We ran r²SCAN on CsUOCl4 (P4/m) and found that its formation energy is -2.46 eV/atom.
When TaSiICl7 (Pm) is calculated with r2SCAN+rVV10, the formation energy is -1.41 eV/atom.
We ran GGA-PBE on CuVI3 (R-3c) and found that its formation energy is -0.23 eV/atom.
When TaV3 (Fm-3m) is calculated with LDA, the formation energy is 0.04 eV/atom.
When HfSiC2 (R3m) is calculated with LDA (remark: doubtful: it includes the strain energy of another functional's geometry), the formation energy is -0.04 eV/atom.
We ran r2SCAN+U on crednerite (CuMnO2) and found that its formation energy is -1.50 eV/atom.
We ran GGA-PBE on titanium disilicide (I41/amd) and found that its formation energy is -0.56 eV/atom. In the lab, TiSi2 (orthorhombic, Fddd) shows a formation enthalpy of -42.9 kcal/mol.
We ran r²SCAN on Ta3W2GeC4 (P-6m2) (NSP calculation) and found that its formation energy is -0.34 eV/atom.
We ran r2SCAN+rVV10 on Ba3Al2C12 (P-6m2) and found that its formation energy is -0.18 eV/atom.
When ordered Hf0.5Ti0.5N (P-6m2) is calculated with GGA-PBEsol, the formation energy is -1.80 eV/atom.
When TiSiN (I-4m2) is calculated with r2SCAN+SOC (remark: doubtful: it includes the strain energy of another functional's geometry), the formation energy is -0.59 eV/atom.
We ran r2SCAN+rVV10 on Sc2Se2S (R-3m) and found that its formation energy is -1.98 eV/atom.